Simulation summary

intermetallic Au3Cu3Sn2 (space group R-3m) / MACE-MPA-0 (machine-learned potential) / cell volume (hexagonal axes): 416.1 Å³ / number of formula units Z: 3
PdNiF6 (space group R-3) / r2SCAN+rVV10 / unit cell volume (hexagonal axes, 24 atoms): 271.1 Å³
Ag15Sn7TcBSe8S16 (space group P1) / r2SCAN+rVV10 / unit cell volume (48 atoms): 1163 Å³
Tl2H2IBr3 (space group Fmm2) / TPSS / volume of the conventional unit cell: 1016 Å³ / number of atoms in the cell: 32